Simulation summary

formula	method	remark	index of refraction (n) for 633 nm light
amorphous Zn75Sn16Zr9 oxide	r2SCAN with HSE06's shift	a learned potential made the glass	2.075